DFT-r2SCAN run on Ti4C3N(100) surface (Pm-3m) finished: *CO adsorption energy ΔE from r2SCAN = -1.00 eV